Vacancy-mediated Zn self-diffusion in ordered Cd₀.₂₅Zn₀.₇₅Te (space group #215) (ion charge: 2, path: the easiest) was studied in r2SCAN+rVV10 on a learned potential's paths, where its migration barrier equals 1.28 eV.